Calculated properties

We ran r2SCAN on Y3Ni2IrAl3 (P-62m) (partner: Mg(0001)) and found that its W<sub>adh</sub> with Mg(0001) (DFT, r²SCAN) is 1.82 J m⁻².